First-principles data

At the DFT-r2SCAN level, Rh₃VMg₂ (Cmmm, no. 65) shows an imaginary dielectric function ε_2 (interband only) at 3 eV of 23 and an imaginary dielectric function ε_2 (interband only) at 5 eV of 6.8.
At the DFT-r2SCAN level, Ca3Ga2Sn2 (Immm) shows an imaginary dielectric function ε_2 (interband only) at 3 eV of 14 and an imaginary dielectric function ε_2 (interband only) at 5 eV of 6.3.
According to DFT-r2SCAN, CuSr₂Ge₃ (Fmmm, no. 69) has an imaginary dielectric function ε_2 (interband only) at 0.5 eV of 16, an imaginary dielectric function ε_2 (interband only) at 0.75 eV of 18, an imaginary dielectric function ε_2 (interband only) at 1 eV of 14, an imaginary dielectric function ε_2 (interband only) at 1.25 eV of 13, an imaginary dielectric function ε_2 (interband only) at 1.5 eV of 11 and an imaginary dielectric function ε_2 (interband only) at 2 eV of 18.
At the DFT-r2SCAN level, AuCu₂Ge₄ (C2/m, no. 12) shows an imaginary dielectric function ε_2 (interband only) at 0.5 eV of 72, an imaginary dielectric function ε_2 (interband only) at 0.75 eV of 53, an imaginary dielectric function ε_2 (interband only) at 1 eV of 47, an imaginary dielectric function ε_2 (interband only) at 1.25 eV of 43, an imaginary dielectric function ε_2 (interband only) at 1.5 eV of 32 and an imaginary dielectric function ε_2 (interband only) at 2 eV of 27.
According to DFT-r2SCAN, TaNbRuRh (I-4m2) has an imaginary dielectric function ε_2 (interband only) at 3 eV of 24 and an imaginary dielectric function ε_2 (interband only) at 5 eV of 15.
At the DFT-r2SCAN level, Th6RuSn2 (P-62m) shows an imaginary dielectric function ε_2 (interband only) at 3 eV of 14 and an imaginary dielectric function ε_2 (interband only) at 5 eV of 7.3.
According to DFT-r2SCAN, UCaP₂ (R-3m, no. 166) has an imaginary dielectric function ε_2 (interband only) at 3 eV of 12 and an imaginary dielectric function ε_2 (interband only) at 5 eV of 5.4.
According to r²SCAN+rVV10, PbTe₃ (I4/mmm, no. 139) has an imaginary dielectric function ε_2 (interband only) at 3 eV of 5.8 and an imaginary dielectric function ε_2 (interband only) at 5 eV of 1.5.
According to DFT-r2SCAN, InPt₃Sb₂ (Cmcm, no. 63) has an imaginary dielectric function ε_2 (interband only) at 3 eV of 8.6 and an imaginary dielectric function ε_2 (interband only) at 5 eV of 8.2.
At the DFT-r2SCAN level, Co₃MoTi₄ (P4/mmm, no. 123) shows an imaginary dielectric function ε_2 (interband only) at 3 eV of 24 and an imaginary dielectric function ε_2 (interband only) at 5 eV of 11.
At the DFT-r2SCAN level, Ru₃Sc₃As₂P (P-62m, no. 189) shows an imaginary dielectric function ε_2 (interband only) at 3 eV of 19 and an imaginary dielectric function ε_2 (interband only) at 5 eV of 9.1.
According to DFT-r2SCAN, Ga₂ZnAgMg (Cmcm, no. 63) has an imaginary dielectric function ε_2 (interband only) at 0.5 eV of 156, an imaginary dielectric function ε_2 (interband only) at 0.75 eV of 89, an imaginary dielectric function ε_2 (interband only) at 1 eV of 80, an imaginary dielectric function ε_2 (interband only) at 1.25 eV of 48, an imaginary dielectric function ε_2 (interband only) at 1.5 eV of 32 and an imaginary dielectric function ε_2 (interband only) at 2 eV of 22.
According to DFT-r2SCAN, Ga₄ZnAg₅ (C2/m, no. 12) has an imaginary dielectric function ε_2 (interband only) at 3 eV of 9.1 and an imaginary dielectric function ε_2 (interband only) at 5 eV of 3.4.
At the DFT-r2SCAN level, BaLaGa (P4/nmm) shows an imaginary dielectric function ε_2 (interband only) at 0.5 eV of 24, an imaginary dielectric function ε_2 (interband only) at 0.75 eV of 31, an imaginary dielectric function ε_2 (interband only) at 1 eV of 33, an imaginary dielectric function ε_2 (interband only) at 1.25 eV of 26, an imaginary dielectric function ε_2 (interband only) at 1.5 eV of 23 and an imaginary dielectric function ε_2 (interband only) at 2 eV of 16.
According to DFT-r2SCAN, CuMoTiZr (F-43m, no. 216) has an imaginary dielectric function ε_2 (interband only) at 0.5 eV of 55, an imaginary dielectric function ε_2 (interband only) at 0.75 eV of 73, an imaginary dielectric function ε_2 (interband only) at 1 eV of 57, an imaginary dielectric function ε_2 (interband only) at 1.25 eV of 50, an imaginary dielectric function ε_2 (interband only) at 1.5 eV of 35 and an imaginary dielectric function ε_2 (interband only) at 2 eV of 26.
According to DFT-r2SCAN, InCu₄Hf (F-43m, no. 216) has an imaginary dielectric function ε_2 (interband only) at 0.5 eV of 8.9, an imaginary dielectric function ε_2 (interband only) at 0.75 eV of 5.5, an imaginary dielectric function ε_2 (interband only) at 1 eV of 14, an imaginary dielectric function ε_2 (interband only) at 1.25 eV of 71, an imaginary dielectric function ε_2 (interband only) at 1.5 eV of 68 and an imaginary dielectric function ε_2 (interband only) at 2 eV of 36.
At the DFT-r2SCAN level, Bi₆SbO₁₂ (R-3, no. 148) shows an imaginary dielectric function ε_2 (interband only) at 3 eV of 0.55 and an imaginary dielectric function ε_2 (interband only) at 5 eV of 6.7.
At the DFT-r2SCAN level, CuPt₃Ca₃As₄ (Pmmm, no. 47) shows an imaginary dielectric function ε_2 (interband only) at 0.5 eV of 42, an imaginary dielectric function ε_2 (interband only) at 0.75 eV of 18, an imaginary dielectric function ε_2 (interband only) at 1 eV of 13, an imaginary dielectric function ε_2 (interband only) at 1.25 eV of 24, an imaginary dielectric function ε_2 (interband only) at 1.5 eV of 17 and an imaginary dielectric function ε_2 (interband only) at 2 eV of 11.
According to DFT-r2SCAN, HfTi3Al2 (P-3m1) has an imaginary dielectric function ε_2 (interband only) at 3 eV of 16 and an imaginary dielectric function ε_2 (interband only) at 5 eV of 6.4.
At the DFT-r2SCAN level, La2AlSn (Amm2) shows an imaginary dielectric function ε_2 (interband only) at 3 eV of 12 and an imaginary dielectric function ε_2 (interband only) at 5 eV of 8.8.
At the DFT-r2SCAN level, PdIrTi₆ (I4/mmm, no. 139) shows an imaginary dielectric function ε_2 (interband only) at 3 eV of 18 and an imaginary dielectric function ε_2 (interband only) at 5 eV of 9.7.
At the DFT-r2SCAN level, PdCu4Ag (F-43m) shows an imaginary dielectric function ε_2 (interband only) at 3 eV of 9.7 and an imaginary dielectric function ε_2 (interband only) at 5 eV of 3.4.
According to DFT-r2SCAN, Ni₂ThSi₂ (I4/mmm, no. 139) has an imaginary dielectric function ε_2 (interband only) at 0.5 eV of 38, an imaginary dielectric function ε_2 (interband only) at 0.75 eV of 27, an imaginary dielectric function ε_2 (interband only) at 1 eV of 16, an imaginary dielectric function ε_2 (interband only) at 1.25 eV of 12, an imaginary dielectric function ε_2 (interband only) at 1.5 eV of 15 and an imaginary dielectric function ε_2 (interband only) at 2 eV of 16.
At the DFT-r2SCAN level, AlPt₆Ba₂P (R-3m, no. 166) shows an imaginary dielectric function ε_2 (interband only) at 3 eV of 13 and an imaginary dielectric function ε_2 (interband only) at 5 eV of 5.4.
According to r²SCAN+rVV10, ScCuTlSe₃ (P2₁/m, no. 11) has an imaginary dielectric function ε_2 (interband only) at 3 eV of 5.6 and an imaginary dielectric function ε_2 (interband only) at 5 eV of 9.4.
According to DFT-r2SCAN, ZnPd₂Hf₃ (P4mm, no. 99) has an imaginary dielectric function ε_2 (interband only) at 3 eV of 15 and an imaginary dielectric function ε_2 (interband only) at 5 eV of 9.9.
At the DFT-r2SCAN level, Al₃Sc (P6₃/mmc, no. 194) shows an imaginary dielectric function ε_2 (interband only) at 0.5 eV of 62, an imaginary dielectric function ε_2 (interband only) at 0.75 eV of 56, an imaginary dielectric function ε_2 (interband only) at 1 eV of 39, an imaginary dielectric function ε_2 (interband only) at 1.25 eV of 32, an imaginary dielectric function ε_2 (interband only) at 1.5 eV of 28 and an imaginary dielectric function ε_2 (interband only) at 2 eV of 30.
According to DFT-r2SCAN, Ga₃CuMg₃ (C2/m, no. 12) has an imaginary dielectric function ε_2 (interband only) at 0.5 eV of 86, an imaginary dielectric function ε_2 (interband only) at 0.75 eV of 49, an imaginary dielectric function ε_2 (interband only) at 1 eV of 37, an imaginary dielectric function ε_2 (interband only) at 1.25 eV of 28, an imaginary dielectric function ε_2 (interband only) at 1.5 eV of 24 and an imaginary dielectric function ε_2 (interband only) at 2 eV of 21.
According to DFT-r2SCAN, Zn₆Pt₃La₂ (P-62m, no. 189) has an imaginary dielectric function ε_2 (interband only) at 0.5 eV of 104, an imaginary dielectric function ε_2 (interband only) at 0.75 eV of 66, an imaginary dielectric function ε_2 (interband only) at 1 eV of 46, an imaginary dielectric function ε_2 (interband only) at 1.25 eV of 32, an imaginary dielectric function ε_2 (interband only) at 1.5 eV of 29 and an imaginary dielectric function ε_2 (interband only) at 2 eV of 18.
At the DFT-r2SCAN level, Zn₇Cu₂Ni₂ (Imm2, no. 44) shows an imaginary dielectric function ε_2 (interband only) at 3 eV of 12 and an imaginary dielectric function ε_2 (interband only) at 5 eV of 6.4.
According to DFT-r2SCAN, GdRu2SiC (Cmcm) has an imaginary dielectric function ε_2 (interband only) at 3 eV of 15 and an imaginary dielectric function ε_2 (interband only) at 5 eV of 9.0.
According to DFT-r2SCAN, Y3Pd4Zn7 (C2/m) has an imaginary dielectric function ε_2 (interband only) at 3 eV of 7.6 and an imaginary dielectric function ε_2 (interband only) at 5 eV of 5.4.